DFT results

Ti5Sn2N3 (R-3m) | r2SCAN meta-GGA | ΔE_hull 26 meV per atom | cohesive energy 5.73 eV atom⁻¹ | DOS(EF) 0.67 per eV per atom | bare linear specific-heat coefficient γb 15.7 mJ/(mol K²) | volumetric mass density 6.48 g/cm3 | formation energy E_f calculated with spin–orbit coupling (SOC) -1.303 eV atom⁻¹